First-principles data

crystal  symmetry  method  unscreened plasma energy of the conduction electrons [eV]  smallest principal Drude plasma energy ħω_p [eV]  ħω of the lowest plasmon [eV]  solar absorptance α_s (opaque) [%]  daylight transmission at 10 nm thickness [%]  spectral width of the hyperbolic regime [eV]
monoclinic Hf2Bi  C2/m  r2SCAN meta-GGA  2.76  2.28  17.15  47  18  0.00